[r2SCAN] Sc2HfRh9 in P4/mmm: interband ε2 (3 eV) = 18, interband ε2 (5 eV) = 10